Cd₃MnTe₄ (R3m, rhombohedral) | r²SCAN | cell volume V (hexagonal axes): 828.1 Å³ | number of atoms in the cell: 24
Zn₂InPS₂ (Imm2, orthorhombic) | r2SCAN+rVV10 | cell volume V: 257.2 Å³ | number of atoms in the cell: 12
Cu₂MnHfS₄ (Pm, monoclinic) | r2SCAN+rVV10 | volume of the conventional unit cell (8 atoms): 141.9 Å³ | volume per atom: 17.74 Å³
BaMnAs2O8 (C2/m) | r2SCAN+rVV10 (remark: not the ground state) | cell volume: 327.6 Å³ | number of formula units Z: 2
elpasolite Rb₂NaAlF₆ | SevenNet-l3i5+D3(BJ) (machine-learned potential) | unit-cell volume: 581.1 Å³ | number of formula units Z: 4
epsilon-tantalum nitride (P6̄2m, hexagonal) | r²SCAN | unit cell volume: 68.17 Å³ | number of formula units Z: 3
W₄Ge (P4/nmm, tetragonal) | r²SCAN | unit-cell volume: 156.1 Å³ | number of formula units Z: 2
KSiBO₄ (P31c, trigonal) | HSE | cell volume: 163.8 Å³ | number of atoms in the cell: 14
yttrium dialuminide (I4₁/amd, tetragonal) | GGA-PBE | conventional cell volume (12 atoms): 244.0 Å³
matlockite-type SrFI | PET-OMAD-S (machine-learned potential) (remark: doubtful: it relaxed to a cell whose proportions differ from the given one's by over 8%) | unit cell volume: 157.9 Å³ | number of atoms in the cell: 6 | volume per atom: 26.32 Å³
Cs₂AgRhCl₆ (Fm3̄m, cubic) | PBEsol0 | cell volume V: 1013 Å³ | number of atoms in the cell: 40 | volume per atom: 25.32 Å³
BaZrSn2O7 (C2) | MACE-MPA-0 (machine-learned potential) | volume of the conventional unit cell: 371.5 Å³ | number of formula units Z: 2